Simulation summary

compound	symmetry	functional	result
LaFeSn<sub>2</sub>	P-1, No. 2	r2SCAN	zz component of the La electric-field-gradient tensor in its principal axis system -3.24 ×10²¹ V/m²; EFG asymmetry (La) 0.42; magnitude of the La quadrupole coupling constant 16.1 MHz; highest-frequency La NQR line 3.40 MHz; zz component of the Fe electric-field-gradient tensor in its principal axis system 3.28 ×10²¹ V/m²; EFG asymmetry (Fe) 0.77
Sr<sub>7</sub>Sn(BO<sub>3</sub>)<sub>6</sub>	R-3, No. 148	r2SCAN	zz component of the Sn electric-field-gradient tensor in its principal axis system 3.62 ×10²¹ V/m²; EFG asymmetry (Sn) 0.00; zz component of the B electric-field-gradient tensor in its principal axis system 2.64 ×10²¹ V/m²; EFG asymmetry (B) 0.36; magnitude of the B quadrupole coupling constant 2.59 MHz; highest-frequency B NQR line 1.32 MHz
CsAgPuSe<sub>3</sub>	Cmcm, No. 63	r2SCAN+rVV10	zz component of the Cs electric-field-gradient tensor in its principal axis system 5.81 ×10²¹ V/m²; EFG asymmetry (Cs) 0.14; magnitude of the Cs quadrupole coupling constant 0.482 MHz; highest-frequency Cs NQR line 0.103 MHz; zz component of the Ag electric-field-gradient tensor in its principal axis system -3.25 ×10²¹ V/m²; EFG asymmetry (Ag) 0.26
HgPu<sub>2</sub>O<sub>2</sub>	I4/mmm, No. 139	r2SCAN	zz component of the O electric-field-gradient tensor in its principal axis system 0.75 ×10²¹ V/m²; magnitude of the O quadrupole coupling constant 0.465 MHz; highest-frequency O NQR line 0.138 MHz
RbNpCl<sub>2</sub>F<sub>6</sub>	Immm, No. 71	r2SCAN+rVV10	zz component of the Rb electric-field-gradient tensor in its principal axis system -5.17 ×10²¹ V/m²; EFG asymmetry (Rb) 0.30; magnitude of the Rb quadrupole coupling constant 16.7 MHz; highest-frequency Rb NQR line 8.48 MHz; zz component of the Cl electric-field-gradient tensor in its principal axis system 56.9 ×10²¹ V/m²; EFG asymmetry (Cl) 0.05
Ca<sub>2</sub>FeN<sub>2</sub>	Pnma, No. 62	r2SCAN	zz component of the Fe electric-field-gradient tensor in its principal axis system 12.1 ×10²¹ V/m²; EFG asymmetry (Fe) 0.52
LaGaSn	P3m1, No. 156	r2SCAN	zz component of the La electric-field-gradient tensor in its principal axis system 4.97 ×10²¹ V/m²; EFG asymmetry (La) 0.00; magnitude of the La quadrupole coupling constant 24.8 MHz; highest-frequency La NQR line 5.31 MHz; zz component of the Ga electric-field-gradient tensor in its principal axis system -0.06 ×10²¹ V/m²; EFG asymmetry (Ga) 0.00
La<sub>2</sub>CoIr	Amm2, No. 38	r2SCAN	zz component of the Co electric-field-gradient tensor in its principal axis system 1.35 ×10²¹ V/m²; magnitude of the Co quadrupole coupling constant 13.7 MHz; highest-frequency Co NQR line 2.79 MHz
K<sub>2</sub>ZrAs<sub>2</sub>O<sub>6</sub>	P-3m1, No. 164	r2SCAN	zz component of the K electric-field-gradient tensor in its principal axis system 1.85 ×10²¹ V/m²; EFG asymmetry (K) 0.00; magnitude of the K quadrupole coupling constant 2.70 MHz; highest-frequency K NQR line 1.35 MHz; zz component of the Zr electric-field-gradient tensor in its principal axis system 3.18 ×10²¹ V/m²; EFG asymmetry (Zr) 0.00
Sc<sub>4</sub>Ti<sub>2</sub>Ge<sub>3</sub>N<sub>3</sub>	C2/c, No. 15	r2SCAN	zz component of the Ti electric-field-gradient tensor in its principal axis system 1.72 ×10²¹ V/m²; EFG asymmetry (Ti) 0.32; magnitude of the Ti quadrupole coupling constant 10.3 MHz; highest-frequency Ti NQR line 2.18 MHz
KNpO4	P21/c	r2SCAN	zz component of the K electric-field-gradient tensor in its principal axis system 2.50 ×10²¹ V/m²; EFG asymmetry (K) 0.77; magnitude of the K quadrupole coupling constant 3.65 MHz; highest-frequency K NQR line 2.00 MHz; zz component of the Np electric-field-gradient tensor in its principal axis system 86.4 ×10²¹ V/m²; EFG asymmetry (Np) 0.37
Tl2MnSnF6	R-3	r2SCAN+U	zz component of the Tl electric-field-gradient tensor in its principal axis system 0.45 ×10²¹ V/m²; EFG asymmetry (Tl) 0.02; zz component of the Mn electric-field-gradient tensor in its principal axis system -0.52 ×10²¹ V/m²; EFG asymmetry (Mn) 0.00; magnitude of the Mn quadrupole coupling constant 4.19 MHz; highest-frequency Mn NQR line 1.26 MHz
Zr<sub>3</sub>InN	Cmcm, No. 63	r2SCAN	zz component of the In electric-field-gradient tensor in its principal axis system 16.7 ×10²¹ V/m²; EFG asymmetry (In) 0.44; magnitude of the In quadrupole coupling constant 311 MHz; highest-frequency In NQR line 51.0 MHz; zz component of the N electric-field-gradient tensor in its principal axis system 0.61 ×10²¹ V/m²; EFG asymmetry (N) 0.63
C3H9BF3P	P21/m	r2SCAN+rVV10	zz component of the B electric-field-gradient tensor in its principal axis system -0.28 ×10²¹ V/m²; EFG asymmetry (B) 0.42; magnitude of the B quadrupole coupling constant 0.278 MHz; highest-frequency B NQR line 0.143 MHz; zz component of the P electric-field-gradient tensor in its principal axis system -6.36 ×10²¹ V/m²; EFG asymmetry (P) 0.01
Ba<sub>2</sub>PO<sub>3</sub>N	Pnma, No. 62	r2SCAN	zz component of the P electric-field-gradient tensor in its principal axis system -5.16 ×10²¹ V/m²; EFG asymmetry (P) 0.12; zz component of the N electric-field-gradient tensor in its principal axis system 2.50 ×10²¹ V/m²; EFG asymmetry (N) 0.06; magnitude of the N quadrupole coupling constant 1.23 MHz; highest-frequency N NQR line 0.944 MHz
Pd<sub>12</sub>Au<sub>3</sub>Ge	P4/mmm, No. 123	r2SCAN	zz component of the Ge electric-field-gradient tensor in its principal axis system -2.58 ×10²¹ V/m²; EFG asymmetry (Ge) 0.00; magnitude of the Ge quadrupole coupling constant 12.2 MHz; highest-frequency Ge NQR line 2.04 MHz
CrSeCl	P3m1	r2SCAN+rVV10	zz component of the Cl electric-field-gradient tensor in its principal axis system -0.78 ×10²¹ V/m²; EFG asymmetry (Cl) 0.00; magnitude of the Cl quadrupole coupling constant 1.55 MHz; highest-frequency Cl NQR line 0.773 MHz
SrTiV2O8	C2/m	r2SCAN	zz component of the Sr electric-field-gradient tensor in its principal axis system -7.91 ×10²¹ V/m²; EFG asymmetry (Sr) 0.61; magnitude of the Sr quadrupole coupling constant 58.4 MHz; highest-frequency Sr NQR line 9.43 MHz; zz component of the Ti electric-field-gradient tensor in its principal axis system -2.18 ×10²¹ V/m²; EFG asymmetry (Ti) 0.30
FrRb<sub>2</sub>Ag<sub>3</sub>P<sub>2</sub>	R-3m, No. 166	r2SCAN+rVV10	zz component of the Fr electric-field-gradient tensor in its principal axis system -11.8 ×10²¹ V/m²; EFG asymmetry (Fr) 0.00; zz component of the Rb electric-field-gradient tensor in its principal axis system 1.32 ×10²¹ V/m²; EFG asymmetry (Rb) 0.00; magnitude of the Rb quadrupole coupling constant 4.25 MHz; highest-frequency Rb NQR line 2.12 MHz
Rb<sub>2</sub>NaMgF<sub>6</sub>	Fm-3m, No. 225	r2SCAN	zz component of the Rb electric-field-gradient tensor in its principal axis system 0.00 ×10²¹ V/m²; zz component of the Na electric-field-gradient tensor in its principal axis system 0.00 ×10²¹ V/m²; zz component of the Mg electric-field-gradient tensor in its principal axis system 0.00 ×10²¹ V/m²; zz component of the F electric-field-gradient tensor in its principal axis system -2.15 ×10²¹ V/m²; EFG asymmetry (F) 0.00
Sr<sub>3</sub>Ca<sub>4</sub>Sn<sub>4</sub>	Immm, No. 71	r2SCAN	zz component of the Ca electric-field-gradient tensor in its principal axis system -1.37 ×10²¹ V/m²; EFG asymmetry (Ca) 0.91; magnitude of the Ca quadrupole coupling constant 1.35 MHz; highest-frequency Ca NQR line 0.264 MHz
Co<sub>3</sub>InSn<sub>5</sub>	C2/m, No. 12	r2SCAN	zz component of the In electric-field-gradient tensor in its principal axis system -26.4 ×10²¹ V/m²; EFG asymmetry (In) 0.86; magnitude of the In quadrupole coupling constant 493 MHz; highest-frequency In NQR line 77.1 MHz
Sc<sub>6</sub>SnSe<sub>4</sub>	Cmcm, No. 63	r2SCAN	zz component of the Sn electric-field-gradient tensor in its principal axis system -3.80 ×10²¹ V/m²; EFG asymmetry (Sn) 0.52
BaMg<sub>5</sub>Sn<sub>2</sub>	Immm, No. 71	r2SCAN	zz component of the Ba electric-field-gradient tensor in its principal axis system 6.63 ×10²¹ V/m²; EFG asymmetry (Ba) 0.01; magnitude of the Ba quadrupole coupling constant 37.9 MHz; highest-frequency Ba NQR line 18.9 MHz; zz component of the Sn electric-field-gradient tensor in its principal axis system -2.86 ×10²¹ V/m²; EFG asymmetry (Sn) 0.09